With DFT-r2SCAN, we obtain for a neutral vacant Cu site (Va_{Cu}) (next to 3 Al and 9 Cu) in rhombohedral AlCu3Pt in No. 160 (35-atom cell) an average outward breathing displacement of the defect's nearest neighbours of -0.009 Å and a largest atomic shift in the host crystal of 0.038 Å.

Calculations on a neutral vacant Zr site (Va_{Zr}) (next to 2 Ge and 2 Si) in monoclinic Zr3GeSi in No. 12 (30-atom cell) with DFT-r2SCAN yield an average outward breathing displacement of the defect's nearest neighbours of 0.042 Å and a largest atomic shift in the host crystal of 0.125 Å.

With r2SCAN+D3(BJ), we obtain for a neutral S vacancy (next to 1 Mo and 2 W) in W2TiMoS8 in Pmm2 (24-atom cell) an average outward breathing displacement of the defect's nearest neighbours of -0.029 Å and a largest atomic shift in the host crystal of 0.040 Å.

Calculations on a neutral vacant Sr site (Va_{Sr}) in tetragonal Al4Au3Sr2Sb in No. 115 (30-atom cell) with DFT-PBEsol yield an average outward breathing displacement of the defect's nearest neighbours of -0.088 Å and a largest atomic shift in the host crystal of 1.443 Å.

With DFT-r2SCAN, we obtain for a neutral vacant Al site (Va_{Al}) (site 3 of 6) in orthorhombic Al6AgNiTi4 in No. 44 (24-atom cell) an average outward breathing displacement of the defect's nearest neighbours of -0.002 Å and a largest atomic shift in the host crystal of 0.157 Å.

With DFT-r2SCAN, we obtain for a neutral C vacancy in Ti2CGe in R-3m (28-atom cell) an average outward breathing displacement of the defect's nearest neighbours of 0.082 Å and a largest atomic shift in the host crystal of 0.083 Å.

Calculations on a neutral Si antisite on the Ge site (Si_{Ge}) (site 4 of 7) in monoclinic Ge7Si4C in No. 8 (36-atom cell) with DFT-r2SCAN yield an average outward breathing displacement of the defect's nearest neighbours of -0.051 Å and a largest atomic shift in the host crystal of 0.053 Å.

With DFT-PBEsol, we obtain for a neutral Pt antisite on the In site (Pt_{In}) (4-fold site) in monoclinic In2PtSc in No. 12 (32-atom cell) an average outward breathing displacement of the defect's nearest neighbours of -0.174 Å and a largest atomic shift in the host crystal of 0.332 Å.